DFT results

Calculations on BaAg4Se3 (space group Cmcm) with r2SCAN yield a formation energy of -0.70 eV/atom.
With SCAN, we obtain for PdTe3Se2 (space group P2/m) (remark: doubtful: it includes the strain energy of another functional's geometry) a formation energy of -0.18 eV/atom.
With r2SCAN, we obtain for Li4RhAgSn2 (space group P-4m2) a formation energy of -0.43 eV/atom.
Calculations on SnZrSe2S2 (space group C2) (1:1 superlattice) with PBEsol yield a formation energy of -0.65 eV/atom.
Calculations on ZnGa2S4 (space group P-3m1) with vdW-DF (remark: doubtful: it includes the strain energy of another functional's geometry) yield a formation energy of -0.71 eV/atom.
With RPA@r2SCAN, we obtain for AgNiP (silver nickel phosphide) (space group F-43m) a formation energy of 0.15 eV/atom.
With r2SCAN, we obtain for AgCuPdO2 (space group I4/mmm) a formation energy of -0.32 eV/atom.
Calculations on indium tellurate (space group P321) with HSE06 yield a formation energy of -1.40 eV/atom.
Calculations on ScRuNOF6 (space group Aea2) with optB86b-vdW yield a formation energy of -2.41 eV/atom.
Calculations on the La-Rh-Sn compound La4RhSn2 (space group P21/m) with r2SCAN yield a formation energy of -0.79 eV/atom.
With r2SCAN, we obtain for Ta4HfIn4Ba7O24 (space group R3m) a formation energy of -2.99 eV/atom.
Calculations on Mg6MnSe8 (space group Fm-3m) with r2SCAN yield a formation energy of -1.28 eV/atom.